First-principles data

* MgAs2 [#98]: PET-OMAD-S (machine-learned potential) lowest zone-center optical phonon frequency (negative if imaginary) 60.27 cm-1, mean coefficient of linear thermal expansion at T = 300 K 11.66 ×10⁻⁶ K⁻¹, mode-averaged Grüneisen parameter at T = 300 K 0.794, isobaric heat capacity Cp at T = 300 K 70.53 J/(mol K), entropy S at T = 298.15 K 105.39 J/(mol K)
* Ru2Co2Cu [#107]: PBEsol+DMFT linear specific heat coefficient γ 23.255 mJ/(mol K²)
* Ti2MnCoPt2Al2 [P-4m2]: DFT (r2SCAN) formation energy relative to the convex hull 28 meV/atom, cohesive energy 5.27 eV atom⁻¹, DOS at the Fermi level 0.15 per eV per atom, bare Sommerfeld coefficient 2.72 mJ/(mol K²), theoretical density 9.84 g/cm^3, spin-orbit-corrected formation energy per atom -0.788 eV atom⁻¹
* K3Na4Hg4 [#71]: DFT (r2SCAN) formation energy relative to the convex hull 19 meV/atom, cohesive energy 0.98 eV atom⁻¹, DOS at the Fermi level 0.37 per eV per atom, bare Sommerfeld coefficient 9.7 mJ/(mol K²), theoretical density 4.39 g/cm^3, spin-orbit-corrected formation energy per atom -0.210 eV atom⁻¹
* GaB2NAs2 [#156]: PET-OMAD-S (machine-learned potential) lowest zone-center optical phonon frequency (negative if imaginary) 95.02 cm-1, mean coefficient of linear thermal expansion at T = 300 K 4.882 ×10⁻⁶ K⁻¹, linear thermal expansion coefficient perpendicular to the c axis at 300 K 5.374 ×10⁻⁶ K⁻¹, CTE ∥ c at 300 K 3.898 ×10⁻⁶ K⁻¹, mode-averaged Grüneisen parameter at T = 300 K 0.867, isobaric heat capacity Cp at T = 300 K 106.62 J/(mol K)
* Zr2MoPt [#123]: DFT (r2SCAN) formation energy relative to the convex hull 38 meV/atom, cohesive energy 6.29 eV atom⁻¹, DOS at the Fermi level 0.63 per eV per atom, bare Sommerfeld coefficient 5.92 mJ/(mol K²), theoretical density 10.64 g/cm^3, spin-orbit-corrected formation energy per atom -0.610 eV atom⁻¹
* Sc3Zr3MnBi2 [#189]: DFT (r2SCAN) formation energy relative to the convex hull 43 meV/atom, cohesive energy 4.51 eV atom⁻¹, DOS at the Fermi level 0.94 per eV per atom, bare Sommerfeld coefficient 19.98 mJ/(mol K²), theoretical density 6.93 g/cm^3, spin-orbit-corrected formation energy per atom -0.388 eV atom⁻¹
* BaSiAs2 [#122]: r2SCAN+rVV10 Cv (T = 50 K) 37.2 J/(mol K), Cv (T = 100 K) 63.2 J/(mol K), Cv (T = 200 K) 84.8 J/(mol K), Cv (T = 298 K) 92.0 J/(mol K), Cv (T = 600 K) 97.6 J/(mol K), Cv (T = 1000 K) 99.2 J/(mol K)